{"compound": "SrRhSb", "space_group": "No. 62", "system": "121Sb Mössbauer spectroscopy", "method": "r²SCAN", "isomer shift against InSb (Sb) [mm/s]": 1.50, "quadrupole coupling (Sb) [mm/s]": -3.07, "field gradient Vzz (Sb) [×10²¹ V/m²]": 7.00, "field gradient's asymmetry (Sb)": 0.20}
{"compound": "DyZrSb", "space_group": "No. 139", "system": "121Sb Mössbauer spectroscopy", "method": "r2SCAN+rVV10", "isomer shift against InSb (Sb) [mm/s]": 2.12, "quadrupole coupling (Sb) [mm/s]": -0.98, "field gradient Vzz (Sb) [×10²¹ V/m²]": 2.23, "field gradient's asymmetry (Sb)": 0.03}
{"compound": "Ti10Si3Sb3", "space_group": "No. 189", "system": "121Sb Mössbauer spectroscopy", "method": "r²SCAN", "isomer shift against InSb (Sb) [mm/s]": 2.20, "quadrupole coupling (Sb) [mm/s]": 5.44, "field gradient Vzz (Sb) [×10²¹ V/m²]": 12.4, "field gradient's asymmetry (Sb)": 0.99}
{"compound": "Rb3SbH2", "space_group": "No. 2", "system": "121Sb Mössbauer spectroscopy", "method": "r2SCAN+rVV10", "isomer shift against InSb (Sb) [mm/s]": 0.65, "quadrupole coupling (Sb) [mm/s]": -19.00, "field gradient Vzz (Sb) [×10²¹ V/m²]": 43.3, "field gradient's asymmetry (Sb)": 0.06}
{"compound": "Zr5RuSb2", "space_group": "No. 140", "system": "121Sb Mössbauer spectroscopy", "method": "r²SCAN", "isomer shift against InSb (Sb) [mm/s]": 2.03, "quadrupole coupling (Sb) [mm/s]": -6.47, "field gradient Vzz (Sb) [×10²¹ V/m²]": 14.7, "field gradient's asymmetry (Sb)": 0.81}
{"compound": "SrBiSbO6", "space_group": "No. 163", "system": "121Sb Mössbauer spectroscopy", "method": "r²SCAN", "isomer shift against InSb (Sb) [mm/s]": 7.86, "quadrupole coupling (Sb) [mm/s]": -1.37, "field gradient Vzz (Sb) [×10²¹ V/m²]": 3.13, "field gradient's asymmetry (Sb)": 0.00}
{"compound": "CuSb", "space_group": "No. 63", "system": "121Sb Mössbauer spectroscopy", "method": "r²SCAN", "isomer shift against InSb (Sb) [mm/s]": -1.53, "quadrupole coupling (Sb) [mm/s]": 10.85, "field gradient Vzz (Sb) [×10²¹ V/m²]": -24.7, "field gradient's asymmetry (Sb)": 0.01}
{"compound": "CaPd2SbH", "space_group": "No. 63", "system": "121Sb Mössbauer spectroscopy", "method": "r²SCAN", "isomer shift against InSb (Sb) [mm/s]": 1.78, "quadrupole coupling (Sb) [mm/s]": -1.12, "field gradient Vzz (Sb) [×10²¹ V/m²]": 2.56, "field gradient's asymmetry (Sb)": 0.60}
{"compound": "Tl2MnSb2Se6", "space_group": "C2/m", "system": "121Sb Mössbauer spectrum", "method": "r2SCAN+rVV10", "isomer shift against InSb (Sb) [mm/s]": -6.06, "quadrupole coupling (Sb) [mm/s]": 0.28, "field gradient Vzz (Sb) [×10²¹ V/m²]": -0.65, "field gradient's asymmetry (Sb)": 0.49}
{"compound": "LaPd2Sb", "space_group": "No. 166", "system": "121Sb Mössbauer spectroscopy", "method": "r²SCAN", "isomer shift against InSb (Sb) [mm/s]": 2.23, "quadrupole coupling (Sb) [mm/s]": 4.57, "field gradient Vzz (Sb) [×10²¹ V/m²]": -10.4, "field gradient's asymmetry (Sb)": 0.00}
{"compound": "Ru2HfSb", "space_group": "No. 123", "system": "121Sb Mössbauer spectroscopy", "method": "r²SCAN", "isomer shift against InSb (Sb) [mm/s]": 2.54, "quadrupole coupling (Sb) [mm/s]": -0.84, "field gradient Vzz (Sb) [×10²¹ V/m²]": 1.92, "field gradient's asymmetry (Sb)": 0.00}
{"compound": "Ca5Zn2Sb", "space_group": "No. 140", "system": "121Sb Mössbauer spectroscopy", "method": "r²SCAN", "isomer shift against InSb (Sb) [mm/s]": 1.15, "quadrupole coupling (Sb) [mm/s]": -1.72, "field gradient Vzz (Sb) [×10²¹ V/m²]": 3.92, "field gradient's asymmetry (Sb)": 0.00}
{"compound": "CaSb2F12", "space_group": "No. 5", "system": "121Sb Mössbauer spectroscopy", "method": "r2SCAN+rVV10", "isomer shift against InSb (Sb) [mm/s]": 9.82, "quadrupole coupling (Sb) [mm/s]": -2.35, "field gradient Vzz (Sb) [×10²¹ V/m²]": 5.35, "field gradient's asymmetry (Sb)": 0.25}
{"compound": "BaCd2SbP", "space_group": "No. 156", "system": "121Sb Mössbauer spectroscopy", "method": "r2SCAN+rVV10", "isomer shift against InSb (Sb) [mm/s]": 0.93, "quadrupole coupling (Sb) [mm/s]": -0.95, "field gradient Vzz (Sb) [×10²¹ V/m²]": 2.17, "field gradient's asymmetry (Sb)": 0.00}
{"compound": "La2Ni2SbP", "space_group": "No. 187", "system": "121Sb Mössbauer spectroscopy", "method": "r²SCAN", "isomer shift against InSb (Sb) [mm/s]": 2.23, "quadrupole coupling (Sb) [mm/s]": -0.47, "field gradient Vzz (Sb) [×10²¹ V/m²]": 1.06, "field gradient's asymmetry (Sb)": 0.00}
{"compound": "PdPt9Sb2", "space_group": "P4/mmm", "system": "121Sb Mössbauer spectrum", "method": "r²SCAN", "isomer shift against InSb (Sb) [mm/s]": 0.62, "quadrupole coupling (Sb) [mm/s]": 0.66, "field gradient Vzz (Sb) [×10²¹ V/m²]": -1.50, "field gradient's asymmetry (Sb)": 0.00}